Simulation summary

* KPd3 in Pm-3m: r2SCAN meta-GGA D_calc 8.25 g/cm^3, cohesive energy (E_coh) 2.96 eV/atom, density of states at the Fermi energy 0.707 per eV per atom
* RbK7ZnSn in P3m1: r2SCAN meta-GGA D_calc 1.41 g/cm^3, E_compound − E_competing phases 33 meV/atom, cohesive energy (E_coh) 1.21 eV/atom, density of states at the Fermi energy 0.60 per eV per atom
* YOBr in P4/nmm: r2SCAN+D4 D_calc 5.00 g/cm^3, E_compound − E_competing phases -98 meV/atom
* pyrite-type PtO2: r2SCAN meta-GGA D_calc 12.67 g/cm^3, E_compound − E_competing phases 53 meV/atom, cohesive energy (E_coh) 4.36 eV/atom [experimental value: PtO2 (P-3m1): density 10.2 g/cm³]
* HfAgGa in P-6m2: r2SCAN meta-GGA D_calc 11.06 g/cm^3, cohesive energy (E_coh) 4.29 eV/atom, density of states at the Fermi energy 0.46 per eV per atom
* spinel HgCr2O4: r2SCAN+U D_calc 7.44 g/cm^3, E_compound − E_competing phases 9 meV/atom [experimental value: density 7540 kg/m³ (cubic F)]
* CsMn4As3 in P4/mmm: r2SCAN meta-GGA D_calc 5.04 g/cm^3, E_compound − E_competing phases -62 meV/atom, cohesive energy (E_coh) 3.36 eV/atom
* Tl2TiCl6 in Fm-3m: r2SCAN meta-GGA D_calc 4.65 g/cm^3, E_compound − E_competing phases -73 meV/atom, cohesive energy (E_coh) 3.47 eV/atom
* Zn2SbI in P-4m2: r2SCAN+rVV10 D_calc 5.21 g/cm^3, E_compound − E_competing phases 45 meV/atom, cohesive energy (E_coh) 2.14 eV/atom
* Sm2YbCF4 in R-3m: r2SCAN meta-GGA D_calc 7.62 g/cm^3, E_compound − E_competing phases -15 meV/atom, density of states at the Fermi energy 0.66 per eV per atom
* Na2BaSnS4 in I-42m: r2SCAN+rVV10 D_calc 3.42 g/cm^3, cohesive energy (E_coh) 3.94 eV/atom [experimental value: Na2BaSnS4 (tetragonal, I-42d): density 3.498 g/cm³ (single crystal, calculated from X-ray cell)]
* NaLi2BN2 in I4/mmm: r2SCAN meta-GGA D_calc 2.01 g/cm^3, E_compound − E_competing phases 9 meV/atom, cohesive energy (E_coh) 4.20 eV/atom